r²SCAN run on Hf4GaP (I422) finished: bare intraband plasma frequency ħω_p = 3.29 eV, lowest of the three principal unscreened plasma energies = 2.71 eV, lowest-energy plasmon = 18.62 eV, percentage of solar radiation absorbed by an opaque slab = 48 %, visible light transmission (VLT) through a 10 nm film = 28 %, bandwidth of hyperbolic dispersion = 0.00 eV
r²SCAN run on CaAu2In5 (#71) finished: bare intraband plasma frequency ħω_p = 5.00 eV, lowest of the three principal unscreened plasma energies = 4.41 eV, lowest-energy plasmon = 10.90 eV, quasi-static Q_LSPR (−ε1/ε2) at 633 nm = 0.65, percentage of solar radiation absorbed by an opaque slab = 29 %, visible light transmission (VLT) through a 10 nm film = 15 %
r²SCAN run on YNiIn4 (#63) finished: bare intraband plasma frequency ħω_p = 4.29 eV, lowest of the three principal unscreened plasma energies = 3.27 eV, lowest-energy plasmon = 12.19 eV, quasi-static Q_LSPR (−ε1/ε2) at 633 nm = 0.20, percentage of solar radiation absorbed by an opaque slab = 36 %, visible light transmission (VLT) through a 10 nm film = 17 %
r²SCAN run on Ca2Ni3ZnP4 (P-4m2) finished: bare intraband plasma frequency ħω_p = 3.83 eV, lowest of the three principal unscreened plasma energies = 2.57 eV, lowest-energy plasmon = 17.77 eV, quasi-static Q_LSPR (−ε1/ε2) at 633 nm = 0.13, percentage of solar radiation absorbed by an opaque slab = 48 %, visible light transmission (VLT) through a 10 nm film = 50 %
r²SCAN run on HfAlSi (#63) finished: bare intraband plasma frequency ħω_p = 4.93 eV, lowest of the three principal unscreened plasma energies = 4.43 eV, lowest-energy plasmon = 18.14 eV, percentage of solar radiation absorbed by an opaque slab = 42 %, visible light transmission (VLT) through a 10 nm film = 18 %, bandwidth of hyperbolic dispersion = 0.00 eV
r²SCAN run on Mg3MoPd12 (#123) finished: bare intraband plasma frequency ħω_p = 3.36 eV, lowest of the three principal unscreened plasma energies = 2.47 eV, quasi-static Q_LSPR (−ε1/ε2) at 633 nm = 0.40, percentage of solar radiation absorbed by an opaque slab = 34 %, visible light transmission (VLT) through a 10 nm film = 20 %, bandwidth of hyperbolic dispersion = 0.00 eV
r²SCAN run on NiBi (#63) finished: bare intraband plasma frequency ħω_p = 5.73 eV, lowest of the three principal unscreened plasma energies = 5.25 eV, lowest-energy plasmon = 15.87 eV, quasi-static Q_LSPR (−ε1/ε2) at 633 nm = 0.52, percentage of solar radiation absorbed by an opaque slab = 34 %, visible light transmission (VLT) through a 10 nm film = 23 %
r²SCAN run on TiPt8Zn2 (C2/m) finished: bare intraband plasma frequency ħω_p = 3.07 eV, lowest of the three principal unscreened plasma energies = 3.00 eV, quasi-static Q_LSPR (−ε1/ε2) at 633 nm = 0.04, percentage of solar radiation absorbed by an opaque slab = 35 %, visible light transmission (VLT) through a 10 nm film = 13 %, bandwidth of hyperbolic dispersion = 0.00 eV
r²SCAN run on ScAuAl (#189) finished: bare intraband plasma frequency ħω_p = 3.90 eV, lowest of the three principal unscreened plasma energies = 2.54 eV, lowest-energy plasmon = 12.81 eV, quasi-static Q_LSPR (−ε1/ε2) at 633 nm = 0.06, percentage of solar radiation absorbed by an opaque slab = 42 %, visible light transmission (VLT) through a 10 nm film = 24 %
r²SCAN run on Y2Pt6P (#166) finished: bare intraband plasma frequency ħω_p = 4.52 eV, lowest of the three principal unscreened plasma energies = 3.95 eV, quasi-static Q_LSPR (−ε1/ε2) at 633 nm = 0.17, percentage of solar radiation absorbed by an opaque slab = 38 %, visible light transmission (VLT) through a 10 nm film = 20 %, bandwidth of hyperbolic dispersion = 0.00 eV
r²SCAN run on CaMgPt2Ga2 (P-3m1) finished: bare intraband plasma frequency ħω_p = 6.39 eV, lowest of the three principal unscreened plasma energies = 4.23 eV, lowest-energy plasmon = 13.77 eV, quasi-static Q_LSPR (−ε1/ε2) at 633 nm = 0.50, percentage of solar radiation absorbed by an opaque slab = 34 %
r²SCAN run on Mg4InGa3 (#123) finished: bare intraband plasma frequency ħω_p = 8.91 eV, lowest of the three principal unscreened plasma energies = 8.70 eV, lowest-energy plasmon = 12.56 eV, quasi-static Q_LSPR (−ε1/ε2) at 633 nm = 8.9, percentage of solar radiation absorbed by an opaque slab = 12 %, visible light transmission (VLT) through a 10 nm film = 48 %